Sc₃AsN [Cmcm] | r²SCAN | average imaginary part of the interband relative permittivity (800–2500 nm): 15
NiPtAu [I4mm] | r²SCAN | average imaginary part of the interband relative permittivity (800–2500 nm): 69
Pd₁₂Zn₃As [P4/mmm] | r²SCAN | average imaginary part of the interband relative permittivity (800–2500 nm): 48
Ti₂VNi₉ [P4/mmm] | r²SCAN | average imaginary part of the interband relative permittivity (800–2500 nm): 36
Sc2Rh4ZnIn [P4/mmm] | r²SCAN | average imaginary part of the interband relative permittivity (800–2500 nm): 35
Tm₂ReB₆ [Pbam] | r²SCAN | average imaginary part of the interband relative permittivity (800–2500 nm): 18
TiRh₆In₅ [Cmmm] | r²SCAN | average imaginary part of the interband relative permittivity (800–2500 nm): 26
Ca₄Ge₅Si₂ [P2/m] | r²SCAN | average imaginary part of the interband relative permittivity (800–2500 nm): 29
Pd₆Ge₂Si [P6̄2m] | r²SCAN | average imaginary part of the interband relative permittivity (800–2500 nm): 20
MnNi₅Te [P4/mmm] | r²SCAN | average imaginary part of the interband relative permittivity (800–2500 nm): 58
Mn₂NiAuN [P4/mmm] | r²SCAN | average imaginary part of the interband relative permittivity (800–2500 nm): 23
ScPdAg₂ [Pmmn] | r²SCAN | average imaginary part of the interband relative permittivity (800–2500 nm): 26